DFT results

| formula | symmetry | theory | C_v(50 K) [J/(mol K)] | C_v(100 K) [J/(mol K)] | C_v(200 K) [J/(mol K)] | C_v(298 K) [J/(mol K)] | C_v(600 K) [J/(mol K)] | C_v(1000 K) [J/(mol K)] |
|---|---|---|---|---|---|---|---|---|
| rhombohedral O₁₂UY₆ | R3̄ | r²SCAN | 53 | 158 | 310 | 380 | 446 | 464 |
| rhombohedral MgO₃Pt | R3c | r²SCAN | 8.5 | 27.5 | 66.0 | 89.5 | 114.0 | 120.5 |
| hexagonal C₆Mn₂Tb₃ | P6₃/m | r²SCAN | 42 | 96 | 165 | 202 | 246 | 263 |
| Sr3Se2S | P-3m1 | r2SCAN+rVV10 | 55.8 | 109.8 | 137.4 | 144.0 | 148.2 | 149.4 |